## SrZn2As2O8 in P21/c, monoclinic, Li replacing Sr (Li_Sr)
r²SCAN with HSE06 band edges results
emission width at 300 K (electron capture at charge 0): 0.70 eV

## spurrite (Ca5Si2O11C), vacant Ca site (Va_Ca), 4e Wyckoff site, (x, y, z) = (0.33, 0.01, 0.13)
r²SCAN with HSE06 band edges results
remark: further charges may be stable
emission width at 300 K (electron capture at charge -1): 0.79 eV

## AlScTeO6 in P-31c, trigonal, Fe replacing Sc (Fe_Sc)
r²SCAN with HSE06 band edges results
emission width at 300 K (hole capture at charge -1): 0.59 eV

## ZnTe in F-43m, Zn on Te's site
hybrid DFT (HSE06) results
emission width at 300 K (hole capture at charge 0): 0.35 eV